DFT results

Q: What does HSE06+D3 give for Si2H4O2SSe (Pc)?
A: The calculated energy gap is 4.33 eV.

Task: estimate the DFT (r2SCAN) result for TiCrB<sub>2</sub> (Amm2, no. 38).
Answer: elastic shear modulus 225 GPa, E 524 GPa, ν 0.17, calculated density 5.46 g/cm³, incompressibility K 262 GPa and universal elastic anisotropy (A<sub>U</sub>) 0.10

Q: What does CAM-B3LYP give for Y<sub>2</sub>H<sub>2</sub>BrI<sub>3</sub> (P-3m1, no. 164) (P-3m1 ordering, 20% unlike pairs)?
A: The calculated energy gap is 6.81 eV.

Task: estimate the DFT (r2SCAN) result for Nb<sub>3</sub>Mn<sub>2</sub>Al<sub>3</sub> (Immm, no. 71).
Answer: shortest Mn–Al bond length 2.68 Å, shortest Nb–Mn bond length 2.73 Å, NN Nb–Nb separation 2.83 Å and shortest Nb–Al bond length 2.85 Å

Task: estimate the Eliashberg theory (on r2SCAN's linear response, with PBEsol's spin-orbit correction) result for L12 TiIr<sub>3</sub> (Pm-3m, no. 221).
Answer: λ⟨ω²⟩ (r2SCAN, with any SOC correction) 161 meV² and logarithmic average phonon frequency ω<sub>log</sub> in r2SCAN, including any spin-orbit correction 17.6 meV

Q: What does DFT (r2SCAN) give for YRh2Al2 (P4/nmm)?
A: The ΔH<sub>f</sub> is -0.97 eV atom⁻¹.

Task: estimate the DFT (r2SCAN) result for YFe<sub>2</sub>Si<sub>2</sub>B (P4/mmm, no. 123).
Answer: average spin moment per Fe atom including induced moments 1.67 μB

Q: What does r2SCAN+rVV10 give for the (110) surface of MoCoGa (F-43m) (11.8 Å film)?
A: The surface energy σ is 3.00 J/m2.

Q: What does r2SCAN+rVV10 give for amorphous In85Sn8Al7 oxide (remark: a learned potential made the glass)?
A: The mass density (ρ) is 6.70 g/cm³.

Q: What does DFT (r2SCAN) give for LaTiIr<sub>2</sub>Ga (I-4m2, no. 119)?
A: The unscreened plasma frequency is 3.53 eV, the √⟨v_F²⟩ is 3.60 ×10⁵ m/s, the figure of merit ρ<sub>0λ</sub> is 14.9 ×10⁻¹⁶ Ω m², the ħω_p,min is 2.55 eV, the largest principal plasma frequency is 3.93 eV and the resistivity scaling figure of merit ρλ for the best axis is 12.1 ×10⁻¹⁶ Ω m².

Task: estimate the DFT (LDA) result for GeSb<sub>2</sub>S<sub>2</sub>Te<sub>2</sub> (R3m, no. 160).
Answer: volume 25.6 A^3/atom

Q: What does r2SCAN+DMFT at 600 K with a fixed double counting give for V6MnSn (Pm-3) (double counting: fixed, bands: r2scan, kelvin: 600)?
A: The smaller of the magnetic-ion shares of the valence and conduction band edge states in DMFT, taken as 0 when no gap exists or a wide band sets it is 0.00 %.

Q: What does DD-RSH-CAM with spin-orbit coupling give for ZnBeS<sub>2</sub> (R3m, no. 160)?
A: The calculated E<sub>g</sub>^dir − E<sub>g</sub> (DD-RSH-CAM) is 0.65 eV.

Task: estimate the DFT (r2SCAN) result for Nb<sub>4</sub>SiSb<sub>2</sub> (I4/mcm, no. 140).
Answer: worst-axis ρ<sub>0λ</sub> 22.9 ×10⁻¹⁶ Ω m²

Task: estimate the r2SCAN+rVV10 result for NaYbSe<sub>2</sub> (P6<sub>3</sub>/mmc, no. 194).
Answer: worst-axis ρ<sub>0λ</sub> 177 ×10⁻¹⁶ Ω m²

Task: estimate the DFT (r2SCAN) result for BaMg2NiZn (P4/mmm).
Answer: shortest Ni–Zn bond length 2.43 Å, shortest Mg–Ni bond length 2.48 Å and shortest Ba–Mg bond length 3.47 Å

Q: What does r2SCAN+rVV10 give for a (11-1) slab of CdSnSbP (Cc, no. 9) (terminated by half a layer of Sb over Cd)?
A: The electron work function is 4.62 eV.

Q: What does hybrid DFT (HSE06) give for Ag5In5Sn2(SO4)12 (P2/m)?
A: The magnetic moment per atom is 0.00 μB/atom.

Task: estimate the r2SCAN with HSE06 band edges result for antisite N on the B sublattice (N<sub>B</sub>) in boron nitride (BN) (F-43m, no. 216).
Answer: emission bandwidth at room temperature for hole capture by a center of charge 0 0.74 eV

Task: estimate the DFT (r2SCAN) result for Ca<sub>2</sub>Ni<sub>3</sub>ZnAs<sub>4</sub> (P-4m2, no. 115).
Answer: small-sphere absorption in water over the 400–700 nm range 18 μm²/μm³ and small-sphere absorption in water over the 700–1350 nm range 9.6 μm²/μm³

Task: estimate the DFT (r2SCAN) result for TiRhPtAu (I-4m2, no. 119).
Answer: reflectance at 450 nm 65 %, reflectance at 550 nm 57 %, reflectance at 633 nm 58 % and reflectance at 650 nm 58 %

Task: estimate the hybrid DFT (HSE06) result for Ba<sub>2</sub>OSe (Pnma, no. 62).
Answer: calculated direct band gap 2.98 eV and calculated electronic band gap E<sub>g</sub> with SOC included 2.96 eV

Q: What does hybrid DFT (HSE06) give for C<sub>20</sub>H<sub>30</sub>N<sub>4</sub>O<sub>10</sub> (P-1, no. 2)?
A: The calculated energy gap is 4.53 eV.

Q: What does DFT (r2SCAN) give for ZrAuGa (P6<sub>3</sub>mc, no. 186)?
A: The elastic shear modulus is 66.7 GPa, the E is 171 GPa, the ν is 0.28, the calculated density is 10.7 g/cm³, the incompressibility K is 129 GPa and the universal elastic anisotropy (A<sub>U</sub>) is 0.13.